First-principles data

La4NiGe3 [No. 25] | r²SCAN | Curie Weiss temperature 84 K
Ba4CdRu3O12 [No. 12] | r²SCAN | Curie Weiss temperature -162 K